DFT results

Ca₂Co₅B₄ (space group #69) by r2SCAN → bulk modulus (K) 167 GPa
bismuth oxysulphide (space group #58) by r2SCAN → bulk modulus (K) 53.8 GPa
GaOF (space group P41212) by r2SCAN → bulk modulus (K) 60.1 GPa
La₂YB₁₀O₁₉ (space group #5) by r2SCAN → bulk modulus (K) 109 GPa
Nd₂SiO₄Se (space group #57) by r2SCAN → bulk modulus (K) 111 GPa
SrPt₂O₄ (space group #2) by r2SCAN → bulk modulus (K) 112 GPa
Ta4CoAs (space group I422) by r2SCAN → bulk modulus (K) 225 GPa
Ta5S8 (space group C2/m) by r2SCAN+rVV10 → bulk modulus (K) 66.6 GPa